{"compound": "niobium subcarbide", "space_group": "P-3m1", "method": "a learned potential, quasi-harmonic to first order, on a structure that the potential relaxed and DFT didn't", "orientationally averaged coefficient of linear thermal expansion α at 300 K from a machine-learned interatomic potential [ppm/K]": 4.5, "mean linear thermal expansion coefficient from 300 to 1000 K predicted by a machine-learning potential [ppm/K]": 5.2, "thermodynamic Grüneisen parameter at 300 K computed with a machine-learned interatomic potential": 1.37, "thermal pressure coefficient at 300 K from a machine-learning potential [MPa/K]": 3.17, "axial thermal expansivity along a at T = 300 K using a machine-learned force field [ppm/K]": 4.8, "coefficient of thermal expansion in the b direction at 300 K calculated with a machine learning interatomic potential [ppm/K]": 4.8, "expt.": "Nb2C (phase not stated): linear thermal expansion coefficient 8.7 10⁻⁶/K"}